Calculated properties

CuAlTe2 (I-42d) / r²SCAN0 / cell volume (16 atoms): 437.3 Å³ / volume per atom: 27.33 Å³
Lu3NiGa2Ge3 (P-62m) / PET-OMat-S (machine-learned potential) / cell volume: 168.3 Å³ / number of atoms in the cell: 9
KTP-type NaTiO(AsO4) / r²SCAN / cell volume (Z = 8): 882.6 Å³
trigonal KFe3SiO7 (P312) / r²SCAN / cell volume: 146.9 Å³ / number of formula units Z: 1 / volume per atom: 12.24 Å³
GaP / GFN1-xTB (tight binding) / cell volume (Z = 4): 180.2 Å³
tetragonal Cr2IrRh (P4/mmm) / HSE / cell volume (4 atoms): 50.12 Å³ / volume per atom: 12.53 Å³
CoRhSe3 (Pna21) / r²SCAN / cell volume: 344.2 Å³ / number of formula units Z: 4 / volume per atom: 17.21 Å³
SrZn2Pd3 (P6/mmm) / vdW-DF2 / cell volume: 123.7 Å³ / number of formula units Z: 1
monoclinic Ti3GeO8 (Pm) / GGA-PBEsol / cell volume (Z = 1): 191.6 Å³ / volume per atom: 15.97 Å³
cubic VNi5 (F-43m) / SevenNet-l3i5 (machine-learned potential) / cell volume: 272.6 Å³ / number of formula units Z: 4
monoclinic GaAlAs2 (Cm) / MACE-MPA-0 (machine-learned potential) / cell volume: 567.0 Å³ / number of formula units Z: 6
Ti3Cu3S8 (R-3m) / DFT-LDA / cell volume (hexagonal axes): 698.6 Å³ / number of formula units Z: 3
TiRh2Al5 (Cm) / GGA-PBEsol / cell volume (16 atoms): 235.7 Å³
cubic ZrNi3B (Pm-3m) / DFT-LDA / cell volume (Z = 1): 57.50 Å³ / volume per atom: 11.50 Å³
rhombohedral MgFe2O4 (R-3m) / r²SCAN / cell volume (hexagonal axes): 888.7 Å³ / number of formula units Z: 12 / volume per atom: 10.58 Å³
trigonal CaZnOS (P3m1) / r²SCAN+D3(BJ)-ATM / cell volume (4 atoms): 68.17 Å³ / volume per atom: 17.04 Å³
AuHg2GaS4 (I-42m) / r²SCAN+D3(BJ)+SOC / cell volume (Z = 2): 367.5 Å³
tetragonal Nb2VRh (P4/mmm) / GGA-PBEsol / cell volume: 61.53 Å³ / number of formula units Z: 1
cubic NaSrLaWO6 (F-43m) / PET-OMat-S (machine-learned potential) / cell volume: 633.4 Å³ / number of atoms in the cell: 40
monoclinic C2BiO3 (C2/m) / r²SCAN+D3(BJ) / cell volume: 329.8 Å³ / number of formula units Z: 4
Nb2IrCo3 (P63/mmc) / r²SCAN / cell volume (Z = 2): 159.1 Å³
rhombohedral InSbGeTe4 (R3m) / r²SCAN+rVV10 / cell volume (hexagonal axes): 636.9 Å³ / number of atoms in the cell: 21
trigonal NbSiC2 (P-3m1) / GGA-PBEsol / cell volume (Z = 2): 92.61 Å³
rhombohedral ordered ZnS0.8Se0.2 (R3m) / GGA-PBEsol / cell volume (hexagonal axes, 30 atoms): 595.4 Å³